Calculated properties

r²SCAN run on hexagonal GeSnSr (P6_3/mmc) finished: mean net atomic charge of Sr from Bader analysis = 1.37 e, mean net atomic charge of Sn from Bader analysis = -0.47 e, mean net atomic charge of Ge from Bader analysis = -0.89 e